Calculated properties

According to r2SCAN, AgSn(SO4)2 (R-3) has a unit cell volume (hexagonal axes, Z = 3) of 454.7 Å³ and a volume per atom of 12.63 Å³.
At the r2SCAN level, RhAg2Zn3 (P4/mmm) shows a conventional cell volume (Z = 1) of 88.82 Å³.
According to r2SCAN+rVV10, plumbous oxide (R3, No. 146) has a unit cell volume (hexagonal axes) of 473.5 Å³ and a number of formula units Z of 12.
According to r2SCAN+rVV10, C₂₄F₁₆N₂ (P2₁/c, No. 14) has a conventional cell volume of 956.3 Å³ and a number of formula units Z of 2.